{"compound": "SeICl", "space_group": "P1", "method": "r2SCAN+D3(BJ)", "lattice constant a [Å]": 5.656, "c [Å]": 6.511, "density ρ [g/cc]": 3.653, "⟨dNN⟩ [Å]": 2.462}